DFT results

When T-lanthanum cuprate [I4/mmm, no. 139] is calculated with PBE, the volume of the unit cell (14 atoms) is 192.0 Å³ and the volume per atom is 13.71 Å³.
When monoclinic SrMgF4 (strontium magnesium fluoride) [P21, no. 4] is calculated with LDA, the unit cell volume is 897.1 Å³, the number of atoms in the cell is 72 and the volume per atom is 12.46 Å³.
We ran vdW-DF on cubic TiCo [Pm-3m, no. 221] and found that its cell volume (Z = 1) is 27.29 Å³.
We ran MACE-MPA-0 (machine-learned potential) on tetragonal MnPd2Pt9 [P4/mmm, no. 123] and found that its volume of the conventional unit cell is 185.0 Å³ and its number of formula units Z is 1.
We ran PBE on tetragonal MgIn2Cl4 [I-42d, no. 122] and found that its unit cell volume is 925.1 Å³ and its number of formula units Z is 4.
We ran r2SCAN+U on NiFeInO4 [P21/m] and found that its unit cell volume is 165.1 Å³, its number of formula units Z is 2 and its volume per atom is 11.79 Å³.
When tetragonal EuPtGe3 [I4mm, no. 107] is calculated with PBEsol, the volume of the conventional unit cell (10 atoms) is 196.4 Å³.
When body-centered cubic tantalum metal is calculated with rev-vdW-DF2, the volume of the conventional unit cell (2 atoms) is 35.96 Å³.
When orthorhombic Co10NiPtAl4 [Imm2, no. 44] is calculated with PBEsol, the unit cell volume is 361.6 Å³ and the number of formula units Z is 2.
We ran BEEF-vdW on orthorhombic LiMnAsO [Pmma, no. 51] and found that its volume of the unit cell is 115.7 Å³ and its number of formula units Z is 2.
We ran MEAM (force field) on B2 nickel monoaluminide [Pm-3m, no. 221] and found that its volume of the unit cell is 23.81 Å³ and its number of formula units Z is 1.
When CsAlTi2O6 [P-1] is calculated with r2SCAN+rVV10, the conventional cell volume is 556.4 Å³, the number of atoms in the cell is 40 and the volume per atom is 13.91 Å³.
We ran r2SCAN+rVV10 on rhombohedral Li2Al2TeO7 [R32, no. 155] and found that its cell volume (hexagonal axes) is 454.0 Å³ and its number of formula units Z is 3.
We ran r²SCAN on Sc2Fe3Ru [P63/mmc] and found that its cell volume (Z = 2) is 181.6 Å³.
When monoclinic ZnPb2S2Se [C2, no. 5] is calculated with r2SCAN0, the cell volume V is 303.8 Å³ and the number of atoms in the cell is 12.
We ran MACE-MPA-0 (machine-learned potential) on tetragonal Sb2Sc5N7 [I-4m2, no. 119] (remark: doubtful: it relaxed to a cell whose proportions differ from the given one's by over 8%) and found that its unit cell volume (28 atoms) is 441.4 Å³ and its volume per atom is 15.76 Å³.